First-principles data

r2SCAN with HSE06 band edges predicts that Li substituting for Mg (Li(Mg)) in V₂Mg₃O₈ [R3̄m, No. 166] (remark: further charges may be stable) has a transition level above valence band (0/-1) of 1.02 eV and a transition level below conduction band (0/-1) of 3.96 eV. r2SCAN with HSE06 band edges gives N on O's site in BiMg2O2(PO4) [Pnma] (site 4c at 0.26 0.25 0.31) a transition level above valence band (+1/0) of 1.03 eV, a transition level below conduction band (+1/0) of 4.05 eV, a transition level above valence band (0/-1) of 2.31 eV and a transition level below conduction band (0/-1) of 2.77 eV. r2SCAN with HSE06 band edges gives Li vacancy in Li5ReO6 [C2/m] (site 4h at 0 0.17 0.5) a transition level above valence band (0/-1) of 1.44 eV and a transition level below conduction band (0/-1) of 2.16 eV. r2SCAN with HSE06 band edges predicts that Cr substituting for Y (Cr(Y)) in gamma-Y₂Si₂O₇ [P2₁/c, No. 14] has a transition level above valence band (-1/-2) of 6.59 eV. HSE06 gives an O vacancy (V(O)) in WO₃ [Pbcm, No. 57] (crystallographic site 4d, (x, y, z) = (0.5, 0.74, 0.25)) (remark: further charges may be stable; The perfect crystal gains by a distortion that a defect or a carrier set off in another calculation, so it is probably unstable at 0 K, and these numbers are for the undistorted form) a transition level above valence band (+2/+1) of 2.80 eV, a transition level below conduction band (+2/+1) of 0.02 eV, a transition level above valence band (+1/0) of 2.82 eV and a transition level below conduction band (+1/0) of 0.00 eV. HSE06 predicts that F substituting for Te (F(Te)) in In₂Ba₄Te₂Se₅ [P4/mbm, No. 127] (remark: further charges may be stable) has a transition level above valence band (+1/-1) of 1.36 eV, a transition level below conduction band (+1/-1) of 1.30 eV, a transition level above valence band (-1/-3) of 2.31 eV and a transition level below conduction band (-1/-3) of 0.35 eV. r2SCAN with HSE06 band edges gives Si on Ga's site in CuMg2GaSe4 [I-42m] (remark: further charges may be stable) a transition level above valence band (+1/-1) of 2.07 eV and a transition level below conduction band (+1/-1) of 0.15 eV. HSE06 predicts that Ni substituting for Mg (Ni(Mg)) in MgLa₂GeO₆ [R3̄, No. 148] has a transition level above valence band (-1/-2) of 5.35 eV and a transition level below conduction band (-1/-2) of 0.64 eV. HSE06 gives a Cu-on-Ti antisite defect (Cu(Ti)) in TiCuPSe₅ [P1̄, No. 2] (2i site at (0.23, 0.5, 0.5)) (remark: further charges may be stable) a transition level above valence band (-1/-2) of 0.60 eV and a transition level below conduction band (-1/-2) of 0.33 eV. r2SCAN with HSE06 band edges predicts that H at an interstitial site (Hᵢ) in rhombohedral B₄C [R3̄m, No. 166] has a transition level above valence band (+1/0) of 2.36 eV and a transition level below conduction band (+1/0) of 0.17 eV. r2SCAN+rVV10 with HSE06 band edges predicts that F on Se's site in CaCdSn2Se4 [P2/m] (site 2n at 0.25 0.5 0.24) has a transition level above valence band (+1/0) of 0.27 eV and a transition level below conduction band (+1/0) of 0.00 eV. HSE06 gives a N vacancy (V(N)) in ordered Ga₀.₂₅Al₀.₇₅N [Cm, No. 8] (position 2a, x/a = 0.44, y/b = 0, z/c = 0.76) a transition level above valence band (0/-1) of 4.21 eV and a transition level below conduction band (0/-1) of 0.68 eV. r2SCAN+rVV10 with HSE06 band edges gives interstitial Pd in PdSeO3 [C2/m] a transition level above valence band (+2/+1) of 0.01 eV, a transition level below conduction band (+2/+1) of 2.19 eV, a transition level above valence band (+1/0) of 1.06 eV and a transition level below conduction band (+1/0) of 1.13 eV. r2SCAN with HSE06 band edges gives Nd substituting for Ba (Nd(Ba)) in MgBaO₂ [Cmcm, No. 63] (remark: further charges may be stable; 4f levels left out) a transition level above valence band (+1/0) of 4.24 eV. HSE06 predicts that S vacancy in DyPS4 [I41/acd] (site 32g at 0.09 0.11 0.0) (remark: further charges may be stable; 4f levels left out) has a transition level above valence band (+2/+1) of 0.75 eV, a transition level below conduction band (+2/+1) of 2.46 eV, a transition level above valence band (+1/0) of 1.02 eV and a transition level below conduction band (+1/0) of 2.19 eV. HSE06 gives F substituting for Se (F(Se)) in InSiSe₃ [P3̄1m, No. 162] (remark: further charges may be stable) a transition level above valence band (+1/-1) of 1.58 eV and a transition level below conduction band (+1/-1) of 0.06 eV. PBE0 gives a vacancy of Mg next to a vacancy of Mg in MgO [Fm-3m] (remark: v_Mg–v_Mg(-4) may not be converged) a transition level above valence band (-3/-4) of 2.82 eV. r2SCAN with HSE06 band edges predicts that Ti substituting for Ta (Ti(Ta)) in Ta₂Bi₄O₁₁ [P1̄, No. 2] (2i site at (0.42, 0.7, 0.69)) has a transition level above valence band (-1/-2) of 3.57 eV and a transition level below conduction band (-1/-2) of 0.48 eV. HSE06 predicts that F substituting for O (F(O)) in IrY₃O₆ [R3̄, No. 148] (18f site, fractional coordinates 0.04, 0.21, 0.4) has a transition level above valence band (+1/0) of 1.76 eV, a transition level below conduction band (+1/0) of 2.09 eV, a transition level above valence band (0/-1) of 2.19 eV and a transition level below conduction band (0/-1) of 1.66 eV. HSE06 gives Cr on Zn's site in defect chalcopyrite ZnGa2S4 [I-4] a transition level above valence band (+1/0) of 0.96 eV, a transition level below conduction band (+1/0) of 2.59 eV, a transition level above valence band (0/-1) of 2.67 eV and a transition level below conduction band (0/-1) of 0.87 eV. r2SCAN with HSE06 band edges gives V on Ga's site in Sr2LaGaO5 [Fmmm] a transition level above valence band (-1/-2) of 4.51 eV and a transition level below conduction band (-1/-2) of 0.48 eV. DD-RSH-CAM predicts that H at an interstitial site (Hᵢ) in tetragonal scheelite VBiO₄ has a transition level above valence band (+1/0) of 1.67 eV and a transition level below conduction band (+1/0) of 2.24 eV. r2SCAN with HSE06 band edges predicts that H at an interstitial site (Hᵢ) in BaMgC₂O₆ [R3̄c, No. 167] (remark: further charges may be stable) has a transition level above valence band (+1/-1) of 3.19 eV and a transition level below conduction band (+1/-1) of 3.09 eV. HSE06 gives K substituting for Ba (K(Ba)) in ScBaRbSi₃O₉ [P2₁/c, No. 14] (remark: further charges may be stable) a transition level above valence band (0/-1) of 0.63 eV and a transition level below conduction band (0/-1) of 5.87 eV.